Simulation summary

rocksalt SnTe (No. 225) was studied in r2SCAN+rVV10, where its plasmonic FOM (−Re ε/Im ε) at 633 nm equals 0.76, its solar absorptance at zero transmittance equals 30 %, its daylight transmittance of a 10 nm film equals 12 % and its mean imaginary part of the interband dielectric function from 800 to 2500 nm equals 46.